- melt-quenched amorphous germanium-silicon-selenium (5 at.% Ge, 14 at.% Si and 81 at.% Se): r2SCAN+rVV10 (remark: a learned potential made the glass; this method failed its lab check; its conductivities tend to be low) κ at 300 K in the Allen-Feldman model 0.124 W/(m K), thermal diffusivity D at T = 300 K 0.100 mm²/s
- melt-quenched amorphous germanium-selenium-sulfur (25 at.% Ge, 46 at.% Se and 29 at.% S): r2SCAN+rVV10 (remark: a learned potential made the glass; this method failed its lab check; its conductivities tend to be low) κ at 300 K in the Allen-Feldman model 0.139 W/(m K), thermal diffusivity D at T = 300 K 0.110 mm²/s
- melt-quenched amorphous ITZO (Zn:In:Sn = 78:14:8): r2SCAN+rVV10 (remark: a learned potential made the glass; this method failed its lab check; its conductivities tend to be low) κ at 300 K in the Allen-Feldman model 0.779 W/(m K), thermal diffusivity D at T = 300 K 0.291 mm²/s
- melt-quenched amorphous Si-doped Ta$_2$O$_5$ (22 cation % Si): r2SCAN+rVV10 (remark: a learned potential made the glass; this method failed its lab check; its conductivities tend to be low) κ at 300 K in the Allen-Feldman model 0.640 W/(m K), thermal diffusivity D at T = 300 K 0.308 mm²/s
- amorphous Ga74Al26 oxide: r2SCAN+rVV10 (remark: a learned potential made the glass; this method failed its lab check; its conductivities tend to be low) κ at 300 K in the Allen-Feldman model 0.957 W/(m K), thermal diffusivity D at T = 300 K 0.369 mm²/s
- melt-quenched amorphous Si$_{29.5}$Ca$_{13.9}$O$_{23.8}$N$_{32.8}$: r2SCAN+rVV10 (remark: a learned potential made the glass; this method failed its lab check; its conductivities tend to be low) κ at 300 K in the Allen-Feldman model 0.994 W/(m K), thermal diffusivity D at T = 300 K 0.480 mm²/s
- amorphous Si58Al42 oxynitride with 18% N: r2SCAN+rVV10 (remark: a learned potential made the glass; this method failed its lab check; its conductivities tend to be low) κ at 300 K in the Allen-Feldman model 1.11 W/(m K), thermal diffusivity D at T = 300 K 0.542 mm²/s
- melt-quenched amorphous Zn-Sn-Ga-O (cation ratio Zn:Sn:Ga = 64:31:5): r2SCAN+rVV10 (remark: a learned potential made the glass; this method failed its lab check; its conductivities tend to be low) κ at 300 K in the Allen-Feldman model 0.824 W/(m K), thermal diffusivity D at T = 300 K 0.306 mm²/s
- melt-quenched amorphous Si-P-Ca-O (cation ratio Si:P:Ca = 71:18:11): r2SCAN+rVV10 (remark: a learned potential made the glass; this method failed its lab check; its conductivities tend to be low) κ at 300 K in the Allen-Feldman model 0.810 W/(m K), thermal diffusivity D at T = 300 K 0.464 mm²/s
- melt-quenched amorphous Zr-doped Ta$_2$O$_5$ (18 cation % Zr): r2SCAN+rVV10 (remark: a learned potential made the glass; this method failed its lab check; its conductivities tend to be low) κ at 300 K in the Allen-Feldman model 0.717 W/(m K), thermal diffusivity D at T = 300 K 0.318 mm²/s
- melt-quenched amorphous La-doped ZrO$_2$ (24 cation % La): r2SCAN+rVV10 (remark: a learned potential made the glass; this method failed its lab check; its conductivities tend to be low) κ at 300 K in the Allen-Feldman model 0.913 W/(m K), thermal diffusivity D at T = 300 K 0.379 mm²/s
- melt-quenched amorphous germanium-antimony-selenium (7 at.% Ge, 32 at.% Sb and 61 at.% Se): r2SCAN+rVV10 (remark: a learned potential made the glass; this method failed its lab check; its conductivities tend to be low) κ at 300 K in the Allen-Feldman model 0.165 W/(m K), thermal diffusivity D at T = 300 K 0.127 mm²/s
- melt-quenched amorphous Ta-Nb-Si-O (cation ratio Ta:Nb:Si = 64:27:9): r2SCAN+rVV10 (remark: a learned potential made the glass; this method failed its lab check; its conductivities tend to be low) κ at 300 K in the Allen-Feldman model 0.695 W/(m K), thermal diffusivity D at T = 300 K 0.324 mm²/s
- amorphous H50Si50 at 2.073 g/cm³: r2SCAN+rVV10 (remark: a learned potential made the glass; this method failed its lab check; its conductivities tend to be low) κ at 300 K in the Allen-Feldman model 0.586 W/(m K), thermal diffusivity D at T = 300 K 0.295 mm²/s
- melt-quenched amorphous Si$_{0.275}$C$_{0.725}$:H (31 at.% H, 1.668 g/cm3): r2SCAN+rVV10 (remark: a learned potential made the glass; this method failed its lab check; its conductivities tend to be low) κ at 300 K in the Allen-Feldman model 0.564 W/(m K), thermal diffusivity D at T = 300 K 0.362 mm²/s
- amorphous Hf50Mg28Zr22 oxide: r2SCAN+rVV10 (remark: a learned potential made the glass; this method failed its lab check; its conductivities tend to be low) κ at 300 K in the Allen-Feldman model 0.883 W/(m K), thermal diffusivity D at T = 300 K 0.344 mm²/s
- amorphous SiBCH (atomic ratio Si:B:C:H = 24:13:57:6, density 2.002 g/cm³): r2SCAN+rVV10 (remark: a learned potential made the glass; this method failed its lab check; its conductivities tend to be low) κ at 300 K in the Allen-Feldman model 0.898 W/(m K), thermal diffusivity D at T = 300 K 0.535 mm²/s
- melt-quenched amorphous (Si$_{0.61}$Zr$_{0.21}$Ge$_{0.18}$)O$_2$: r2SCAN+rVV10 (remark: a learned potential made the glass; this method failed its lab check; its conductivities tend to be low) κ at 300 K in the Allen-Feldman model 0.666 W/(m K), thermal diffusivity D at T = 300 K 0.364 mm²/s
- melt-quenched amorphous ITO (Sn:In = 65:35): r2SCAN+rVV10 (remark: a learned potential made the glass; this method failed its lab check; its conductivities tend to be low) κ at 300 K in the Allen-Feldman model 0.803 W/(m K), thermal diffusivity D at T = 300 K 0.326 mm²/s
- melt-quenched amorphous Hf$_{22.4}$Si$_{13.8}$O$_{46.6}$N$_{17.2}$: r2SCAN+rVV10 (remark: a learned potential made the glass; this method failed its lab check; its conductivities tend to be low) κ at 300 K in the Allen-Feldman model 0.667 W/(m K), thermal diffusivity D at T = 300 K 0.294 mm²/s
- amorphous Ta75Al25 oxide: r2SCAN+rVV10 (remark: a learned potential made the glass; this method failed its lab check; its conductivities tend to be low) κ at 300 K in the Allen-Feldman model 0.681 W/(m K), thermal diffusivity D at T = 300 K 0.310 mm²/s
- melt-quenched amorphous Al$_{35.1}$Hf$_{8.8}$O$_{28.1}$N$_{28.1}$: r2SCAN+rVV10 (remark: a learned potential made the glass; this method failed its lab check; its conductivities tend to be low) κ at 300 K in the Allen-Feldman model 1.05 W/(m K), thermal diffusivity D at T = 300 K 0.438 mm²/s
- amorphous Ge36Sb34Te30: r2SCAN+rVV10 (remark: a learned potential made the glass; this method failed its lab check; its conductivities tend to be low) κ at 300 K in the Allen-Feldman model 0.170 W/(m K), thermal diffusivity D at T = 300 K 0.130 mm²/s
- melt-quenched amorphous In-Ga-Sn-W-O (cation ratio In:Ga:Sn:W = 55:21:14:10): r2SCAN+rVV10 (remark: a learned potential made the glass; this method failed its lab check; its conductivities tend to be low) κ at 300 K in the Allen-Feldman model 0.750 W/(m K), thermal diffusivity D at T = 300 K 0.304 mm²/s
- melt-quenched amorphous Sn-In-Ge-Al-O (cation ratio Sn:In:Ge:Al = 46:24:22:8): r2SCAN+rVV10 (remark: a learned potential made the glass; this method failed its lab check; its conductivities tend to be low) κ at 300 K in the Allen-Feldman model 0.733 W/(m K), thermal diffusivity D at T = 300 K 0.306 mm²/s
- amorphous Hf82La18 oxide: r2SCAN+rVV10 (remark: a learned potential made the glass; this method failed its lab check; its conductivities tend to be low) κ at 300 K in the Allen-Feldman model 0.798 W/(m K), thermal diffusivity D at T = 300 K 0.325 mm²/s
- melt-quenched amorphous Ga-In-W-O (cation ratio Ga:In:W = 50:31:19): r2SCAN+rVV10 (remark: a learned potential made the glass; this method failed its lab check; its conductivities tend to be low) κ at 300 K in the Allen-Feldman model 0.689 W/(m K), thermal diffusivity D at T = 300 K 0.292 mm²/s
- melt-quenched amorphous silicon-oxygen (93 at.% Si and 7 at.% O, 2.376 g/cm3): r2SCAN+rVV10 (remark: a learned potential made the glass; this method failed its lab check; its conductivities tend to be low) κ at 300 K in the Allen-Feldman model 0.731 W/(m K), thermal diffusivity D at T = 300 K 0.425 mm²/s
- melt-quenched amorphous In-Zn-Mg-Ga-O (cation ratio In:Zn:Mg:Ga = 56:20:19:5): r2SCAN+rVV10 (remark: a learned potential made the glass; this method failed its lab check; its conductivities tend to be low) κ at 300 K in the Allen-Feldman model 0.787 W/(m K), thermal diffusivity D at T = 300 K 0.305 mm²/s
- melt-quenched amorphous Si$_{27.6}$Mg$_{12.4}$O$_{45}$N$_{15}$: r2SCAN+rVV10 (remark: a learned potential made the glass; this method failed its lab check; its conductivities tend to be low) κ at 300 K in the Allen-Feldman model 1.13 W/(m K), thermal diffusivity D at T = 300 K 0.531 mm²/s
- melt-quenched amorphous Si$_{38.7}$O$_{29.4}$N$_{31.9}$: r2SCAN+rVV10 (remark: a learned potential made the glass; this method failed its lab check; its conductivities tend to be low) κ at 300 K in the Allen-Feldman model 1.18 W/(m K), thermal diffusivity D at T = 300 K 0.610 mm²/s
- melt-quenched amorphous SiB$_{2.524}$N$_{1.238}$ (2.115 g/cm3): r2SCAN+rVV10 (remark: a learned potential made the glass; this method failed its lab check; its conductivities tend to be low) κ at 300 K in the Allen-Feldman model 0.958 W/(m K), thermal diffusivity D at T = 300 K 0.507 mm²/s